DFT results

With DFT-r2SCAN, we obtain for indium monotelluride in No. 140 a cell volume V (32 atoms) of 1009 Å³. Calculations on Zn5S4Te in No. 160 with DFT-r2SCAN yield a cell volume V (hexagonal axes) of 637.5 Å³ and a number of atoms in the cell of 30. Calculations on Ho3CoO6 in No. 148 with DFT-r2SCAN yield a cell volume V (hexagonal axes, 60 atoms) of 765.0 Å³ and a volume per atom of 12.75 Å³. With DFT-PBEsol, we obtain for Nb2Se5 in No. 55 a cell volume V of 395.1 Å³ and a number of atoms in the cell of 14. With r²SCAN+U, we obtain for layered LiVO2 a cell volume V (hexagonal axes, Z = 3) of 107.3 Å³ and a volume per atom of 8.940 Å³. Calculations on CsNaK2I4 in No. 10 with SevenNet-l3i5 (machine-learned potential) yield a cell volume V of 377.8 Å³ and a number of formula units Z of 1. With r²SCAN+rVV10, we obtain for K2Nb3Cl9 in C2/m a cell volume V of 1390 Å³ and a number of formula units Z of 4. Calculations on TiPt3Li2 in No. 65 with r²SCAN+SOC yield a cell volume V of 165.1 Å³ and a number of formula units Z of 2. Calculations on TiTaCu in P4/nmm with DFT-r2SCAN yield a cell volume V of 92.82 Å³ and a number of formula units Z of 2. With DFT-PBE, we obtain for ThFe2B2 in No. 139 a cell volume V of 130.0 Å³ and a number of atoms in the cell of 10. Calculations on SnSi5N8 in No. 216 with DFT-r2SCAN yield a cell volume V (56 atoms) of 506.7 Å³. With DFT-r2SCAN, we obtain for Sm5Ga2Te2 in Cmce a cell volume V (36 atoms) of 1018 Å³. With DFT-HSE06, we obtain for Lu4C3 in No. 220 a cell volume V (Z = 4) of 446.0 Å³ and a volume per atom of 15.93 Å³. With DFT-PBE, we obtain for carbon dioxide in No. 33 a cell volume V (12 atoms) of 94.09 Å³. Calculations on Ca7Bi3O2 in No. 139 with DFT-HSE06 yield a cell volume V (24 atoms) of 611.4 Å³ and a volume per atom of 25.47 Å³. Calculations on CsGaSe3 in Cc with DFT-r2SCAN yield a cell volume V (Z = 4) of 683.3 Å³.